- Sr2MgZn3Si4 (P-4m2): r2SCAN colour CIELAB (L*) 73, colour CIELAB (a*) 1, colour CIELAB (b*) -8, colour CIELAB (C*) 8
- TlPt2Se3 (P-3m1), P replacing Se (PSe): r2SCAN with HSE06 band edges transition level above valence band (+1/0) 0.06 eV, transition level below conduction band (+1/0) 0.93 eV, transition level above valence band (0/-1) 0.39 eV, transition level below conduction band (0/-1) 0.60 eV
- CuSi15B8P8 (C2), (021) surface: r2SCAN surface energy 1.48 J/m²
- LaY2MgN (P4/mmm): r2SCAN electrons per atom (filled shells, La 5d) 2.4, band centre from the Fermi level (filled shells, La 5d) -1.34 eV, electrons per atom (filled shells, La 4f) 0.1, band centre from the Fermi level (filled shells, La 4f) -1.82 eV, electrons per atom (filled shells, Y 4d) 1.9, band centre from the Fermi level (filled shells, Y 4d) -1.44 eV
- MgVO2 (C2/m), -1% uniaxial strain along [100]: WC largest spin moment on one atom 1.909 μB
- MnPt4Zn5 (Pmma): r2SCAN (remark: elastically unstable) density 13.6 g/cm³
- ThCo2SiC (Cmcm): r2SCAN band centre from the Fermi level (filled shells, Si 3p) -3.65 eV, electrons per atom (filled shells, C 2p) 3.1, band centre from the Fermi level (filled shells, C 2p) -3.98 eV
- Hf5CuSb3 (P63/mcm): r2SCAN (remark: without LO-TO splitting) highest zone-center phonon frequency 214 cm⁻¹
- Mg3Zn2Ga2 (Immm): r2SCAN (remark: metallic, and in good metals electrons carry most of the heat) bulk over shear modulus 1.95, longitudinal sound speed 4.67 km/s, transverse sound speed 2.58 km/s, mean sound speed 2.87 km/s, Debye temperature 326 K, minimum lattice thermal conductivity 0.80 W/(m K)
- R-3m CdCl2(0001) on P-3m1 TiS2(0001): r2SCAN+rVV10 with HSE06 band edges valence offset (film less substrate) -2.65 eV, conduction offset (film less substrate) 1.60 eV
- Ce2Zn6Ge3 (P-62m): r2SCAN field gradient Vzz (Ge) 4.95 ×10²¹ V/m², field gradient's asymmetry (Ge) 0.02, quadrupole coupling size (Ge) 23.4 MHz, highest NQR line (Ge) 3.91 MHz
- Ir4GaAl3 (P4/mmm): r2SCAN nearest neighbours (Ir–Al) 2.60 Å, nearest neighbours (Ir–Ga) 2.61 Å
- Rb2ZrTe3 (P21/c): HSE06 theoretical band gap 0.77 eV
- Au4ZnAl (C2/c): r2SCAN electrons per atom (filled shells, Au 5d) 9.7, band centre from the Fermi level (filled shells, Au 5d) -4.96 eV, electrons per atom (filled shells, Zn 3d) 10, band centre from the Fermi level (filled shells, Zn 3d) -7.71 eV, electrons per atom (filled shells, Al 3p) 2.5, band centre from the Fermi level (filled shells, Al 3p) -4.66 eV
- NbMn2Pt3 (P4/mmm): r2SCAN states at the Fermi level per eV per atom of its element (Nb 4d) 0.63, states at the Fermi level per eV per atom of its element (Mn 3d) 0.082, states at the Fermi level per eV per atom of its element (Pt 5d) 0.14
- Zn3Mo2O9 (P21/m), Ce replacing Zn (CeZn), 2a (0, 0, 0): r2SCAN with HSE06 band edges transition level above valence band (+2/+1) 2.17 eV, transition level below conduction band (+2/+1) 2.32 eV